DFT results

HgZnSeTe (space group P3m1) by PBE → cell volume V (4 atoms) 119.9 Å³
CuBS2 (space group Pmc2_1) by r2SCAN → unit cell volume 113.4 Å³, number of formula units Z 2
Zr2SSe3 (space group P3m1) by PBE+D3(BJ) → unit cell volume 142.4 Å³, number of formula units Z 1
UCuBi2 (space group P4/nmm) by PET-OMat-S (machine-learned potential) (remark: not the ground state) → volume of the unit cell 198.0 Å³, number of atoms in the cell 8, volume per atom 24.75 Å³
CsLaSTe (space group R3m) by PBEsol → cell volume V (hexagonal axes) 434.4 Å³, number of atoms in the cell 12
Zn2In2O5 (space group Cm) by r2SCAN → unit cell volume (Z = 6) 695.0 Å³
Ti5Fe4Rh (space group P4/mmm) by SevenNet-0 (machine-learned potential) → unit cell volume (Z = 1) 133.6 Å³, volume per atom 13.36 Å³
ScPd2Ga (space group Fm-3m) by PBEsol → volume of the conventional unit cell (Z = 4) 249.7 Å³, volume per atom 15.61 Å³